| Formula | Space group | Theory | Remark | Result |
|---|---|---|---|---|
| Hg2SeTe | No. 59 | PET-OMat-S (machine-learned potential) | - | unit cell volume 215.0 Å³; number of formula units Z 2 |
| RbC2O2 | No. 12 | OFR2 | doubtful: it relaxed to a cell whose proportions differ from the given one's by over 8% | unit cell volume (20 atoms) 316.8 Å³ |
| CsLaIn2Br6 | R3 | PET-OMat-S (machine-learned potential) | - | unit cell volume (hexagonal axes, Z = 3) 1342 Å³ |
| CsGdO2 | No. 166 | r2SCAN meta-GGA | - | unit cell volume (hexagonal axes) 229.6 Å³; number of atoms in the cell 12 |
| K2HgCdSb2 | P-6m2 | r²SCAN+rVV10 | - | unit cell volume (6 atoms) 200.5 Å³ |
| Fe4Ni3Pt2 | Imm2 | r2SCAN meta-GGA | - | unit cell volume (18 atoms) 224.2 Å³; volume per atom 12.46 Å³ |
| Al | No. 141 | DFT-LDA | - | unit cell volume (4 atoms) 73.66 Å³ |
| Ga4TeSe2S | No. 156 | DFT-LDA | - | unit cell volume 193.4 Å³; number of formula units Z 1 |
| ZrPtC | No. 216 | r2SCAN meta-GGA | - | unit cell volume 196.9 Å³; number of atoms in the cell 12 |
| LiCdBO3 | No. 174 | r2SCAN meta-GGA | - | unit cell volume 194.8 Å³; number of formula units Z 3 |
| SrTiInSi2 | No. 63 | r2SCAN meta-GGA | - | unit cell volume 440.6 Å³; number of atoms in the cell 20; volume per atom 22.03 Å³ |
| BaAgP | No. 129 | r²SCAN+rVV10 | - | unit cell volume 150.9 Å³; number of formula units Z 2 |